Calculated properties

* barium hydroxybromide (Ba(OH)Br) [Pnma, No. 62], Br vacancy (VBr): r2SCAN with HSE06 band edges unpaired electron number in the q = +1 state 0.00, unpaired electron number in the q = 0 state 1, unpaired electron number in the q = -1 state 0.00